DFT results

Compound  Symmetry  Functional  Result
Hf4Si2AsPTe4  I-42m  rVV10  cell volume V (Z = 2) 562.2 Å³; volume per atom 23.42 Å³
GaIn3P3Sb  Amm2  SOGGA11  conventional cell volume 430.5 Å³; number of formula units Z 2
C10H15ClN4O4  P2_1  r²SCAN+rVV10  volume of the conventional unit cell 590.2 Å³; number of formula units Z 2
VFeCoSi  F-43m  r2SCAN  volume of the conventional unit cell (16 atoms) 177.1 Å³